First-principles data

Zr in place of Ni at the interface of NiSi0.5Ge0.5(010) on Si0.5Ge0.5(001), 1.62×10¹⁴ per cm²
functional: HSE06
remark: another sort of site lies lower; a lone dopant may differ; an idealized interface; the same calculation in r2SCAN failed its lab check
energy at the Ni site in the second atomic layer of NiSi0.5Ge0.5 relative to the main interface site: 0.00 eV
E_rel (replacing Si, NiSi0.5Ge0.5 atomic layer 3, ref. main interface site): -0.15 eV
E(Ni site, bulk NiSi0.5Ge0.5) − E(main interface site): 1.41 eV

interfacial Ge impurity on an silicon lattice site, TiC(111) on 4H-SiC(000-1), areal density 3.05 × 10¹⁴ cm⁻²
functional: r²SCAN
remark: an idealized interface; this method failed its lab check on Si and Ge
substitutional site energy on the Si site in the interior of 4H-SiC, relative to the main interface site: -0.03 eV
relative energy of a dopant substituting for Si in the 6th atomic layer of 4H-SiC (main interface site = 0): -0.03 eV
energy difference with respect to the main interface site for an impurity on an Si lattice site in the fourth atomic plane of the 4H polytype of SiC: 0.00 eV
substitutional impurity energy on the Si site in the second atomic layer of 4H-SiC, relative to the main interface site: 0.11 eV

Te substituting for Si at the TiSi(101)/Si(001) interface, areal density 1.69 × 10¹⁴ cm⁻²
functional: r²SCAN
remark: a nearly equal site gives another shift; a lone dopant may differ; an idealized interface; this method failed its lab check
E(Si site, bulk TiSi) − E(main interface site): 1.46 eV

N in place of Ge or Si at the interface of CoSi2(001) on Si0.5Ge0.5(001), 1.62×10¹⁴ per cm²
functional: r²SCAN
remark: another sort of site lies lower; the contact is strongly strained; an idealized interface; this method failed its lab check
E(Ge site, bulk Si0.5Ge0.5) − E(main interface site): 2.74 eV
energy change on moving from the main interface site to an interstitial site in the interior of Si0.5Ge0.5: 2.00 eV
dopant energy when replacing germanium in the seventh atomic layer on the Si0.5Ge0.5 side, referenced to the principal interface site: 2.73 eV
E_rel (replacing Si, Si0.5Ge0.5 atomic layer 3, ref. main interface site): 2.33 eV
relative energy when substituting for Ge in the first Si0.5Ge0.5 atomic layer (main interface site = 0): 1.24 eV
relative energy when substituting for Si in the first Si0.5Ge0.5 atomic layer (main interface site = 0): 0.88 eV

molybdenum substitution for cobalt at the seven-fold CoSi2(001)/Si(001) interface, areal density 1.69 × 10¹⁴ cm⁻²
functional: HSE06
remark: another sort of site lies lower; the contact is strongly strained; a lone dopant may differ; an idealized interface; the same calculation in r2SCAN failed its lab check
relative energy when substituting for Co in the first CoSi2 atomic layer (main interface site = 0): 0.00 eV
E(interstitial at interface) − E(main interface site): -0.20 eV
E(Co site, bulk CoSi2) − E(main interface site): 0.68 eV

graded SiO2/Si(001) interface containing interstitial fluorine, areal density 1.69 × 10¹⁴ cm⁻²
functional: r²SCAN
remark: another sort of site lies lower; a nearly equal site gives another shift; energies inside the insulator are largely the cost of charging the slab; an idealized interface; this method failed its lab check
ΔE (main interface site → interstitial site in Si interior): 1.46 eV
E(interstitial at interface) − E(main interface site): 0.00 eV
relative total energy with the impurity replacing an interfacial O atom, main interface site as zero: -0.25 eV
energy change on moving from the main interface site to an interstitial site in the interior of SiO2: 2.39 eV
E(O site, bulk SiO2) − E(main interface site): 2.05 eV

interstitial H at the C49-TiSi2(010)/Si0.5Ge0.5(001) interface, areal density 1.62 × 10¹⁴ cm⁻²
functional: HSE06
remark: an idealized interface; the same calculation in r2SCAN failed its lab check
energy change on moving from the main interface site to an interstitial site in the interior of Si0.5Ge0.5: 1.85 eV
E(interstitial at interface) − E(main interface site): 0.00 eV
ΔE for the interstitial in bulk C49-TiSi2 vs. the main interface site: 1.04 eV

CoSi2(001) contact on Si0.5Ge0.5(001) with As at the Ge or Si site of the interface, areal density 1.62 × 10¹⁴ cm⁻²
functional: r²SCAN
remark: a nearly equal site gives another shift; the contact is strongly strained; an idealized interface; this method failed its lab check
E(Si site, bulk Si0.5Ge0.5) − E(main interface site): 0.81 eV
E(Ge site, bulk Si0.5Ge0.5) − E(main interface site): 0.73 eV
dopant energy when replacing germanium in the seventh atomic layer on the Si0.5Ge0.5 side, referenced to the principal interface site: 0.67 eV
E_rel (replacing Si, Si0.5Ge0.5 atomic layer 3, ref. main interface site): 0.44 eV
relative energy when substituting for Si in the first Si0.5Ge0.5 atomic layer (main interface site = 0): 0.07 eV
relative energy when substituting for Ge in the first Si0.5Ge0.5 atomic layer (main interface site = 0): 0.02 eV

Ge/Si(001) heterojunction with Li incorporated interstitially at the interface, areal density 1.69 × 10¹⁴ cm⁻²
functional: HSE06
ΔE (main interface site → interstitial site in Si interior): 0.01 eV
E(interstitial at interface) − E(main interface site): 0.00 eV
ΔE (main interface site → interstitial site in Ge interior): 0.09 eV

Mg substituting for Ga at the Au(001)/GaAs(001) interface, areal density 1.56 × 10¹⁴ cm⁻²
functional: HSE06
remark: an idealized interface; the same calculation in r2SCAN failed its lab check on Si and Ge
E(Ga site, bulk GaAs) − E(main interface site): 1.10 eV
E_rel (replacing Ga, GaAs atomic layer 3, ref. main interface site): 0.55 eV
relative energy when substituting for Ga in the first GaAs atomic layer (main interface site = 0): 0.00 eV

Se substituting for Si at the ScSi(010)/Si(001) interface, areal density 1.69 × 10¹⁴ cm⁻²
functional: r²SCAN
remark: a lone dopant may differ; an idealized interface; this method failed its lab check
total energy with the impurity replacing Si in the interior of Si minus that with it at the main interface site: 3.31 eV
energy change on moving the dopant from the main interface site to the Si lattice site in the seventh atomic layer on the Si side: 3.32 eV
energy at the substitutional site in the third Si atomic layer relative to the main interface site: 3.04 eV
relative energy when substituting for Si in the first Si atomic layer (main interface site = 0): 0.00 eV
E(Si site, bulk ScSi) − E(main interface site): 1.20 eV

hydrogen on an interstitial interface site of a NiGe(001) film on Ge(001), areal density 1.03 × 10¹⁴ cm⁻²
functional: r²SCAN
remark: the contact is strongly strained; an idealized interface; this method failed its lab check
ΔE (main interface site → interstitial site in Ge interior): 1.65 eV
E(interstitial at interface) − E(main interface site): 0.00 eV
energy change on moving from the main interface site to an interstitial site in the interior of NiGe: 0.84 eV